{"formula": "(1 0 0)-oriented tetragonal SrNbIr surface", "sg": "No. 129", "case": "6.8 Å film", "xc": "PBEsol+DMFT", "electronic specific heat coefficient [mJ/(mol K²)]": 16.065}
{"formula": "rhombohedral Mo2ZnC", "sg": "No. 160", "xc": "DFT (r2SCAN)", "distance to the convex hull [meV per atom]": 97, "crystal binding energy relative to isolated atoms [eV per atom]": 5.11, "total DOS at the Fermi energy [per eV per atom]": 0.60, "band value of the electronic specific heat coefficient [mJ/(mol K²)]": 5.64, "crystallographic density Dx [g/cm3]": 8.54}
{"formula": "orthorhombic Mg2NbSb3", "sg": "No. 63", "xc": "PBEsol+DMFT", "electronic specific heat coefficient [mJ/(mol K²)]": 6.798}
{"formula": "orthorhombic MgPt2RhO6", "sg": "No. 65", "xc": "DFT (r2SCAN)", "distance to the convex hull [meV per atom]": 64, "crystal binding energy relative to isolated atoms [eV per atom]": 4.70, "total DOS at the Fermi energy [per eV per atom]": 0.34, "band value of the electronic specific heat coefficient [mJ/(mol K²)]": 8.0, "crystallographic density Dx [g/cm3]": 9.18, "ΔHf (incl. SOC) [eV per atom]": -1.156}
{"formula": "monoclinic Zr2CoP", "sg": "No. 11", "xc": "DFT (r2SCAN)", "distance to the convex hull [meV per atom]": 12, "crystal binding energy relative to isolated atoms [eV per atom]": 5.83, "total DOS at the Fermi energy [per eV per atom]": 0.67, "band value of the electronic specific heat coefficient [mJ/(mol K²)]": 6.28, "crystallographic density Dx [g/cm3]": 6.77}
{"formula": "tetragonal Cu2Ni2AsP", "sg": "No. 99", "xc": "PBEsol+DMFT", "electronic specific heat coefficient [mJ/(mol K²)]": 10.032}
{"formula": "Li3VS4", "sg": "P-43m", "xc": "r²SCAN, harmonic, at constant volume", "harmonic vibrational heat capacity at 298 K calculated with r2SCAN [J/(mol K)]": 168.8}
{"formula": "Mg2PdSn2", "sg": "C2/m", "xc": "DFT (r2SCAN)", "distance to the convex hull [meV per atom]": 31, "crystal binding energy relative to isolated atoms [eV per atom]": 3.19, "total DOS at the Fermi energy [per eV per atom]": 0.27, "band value of the electronic specific heat coefficient [mJ/(mol K²)]": 3.15, "crystallographic density Dx [g/cm3]": 5.94, "ΔHf (incl. SOC) [eV per atom]": -0.376}